Computed values

Crystal	Symmetry	Functional	States at the Fermi level [per eV per atom]
YAu2Si	Cmcm	DFT-r2SCAN	0.36
MgPdSn	Pnma, orthorhombic	DFT-r2SCAN	0.28
Cu2ZrSb2O4Se2	I4/mmm, tetragonal	DFT-r2SCAN	0.008
BaPd12Si6	R-3m	DFT-r2SCAN	0.46